Calculated properties

We ran PET-OMAD-S (machine-learned potential) on tetragonal AlSi5Mo2Ru4 (I4/mmm, #139) and found that its unit cell volume (24 atoms) is 308.1 Å³.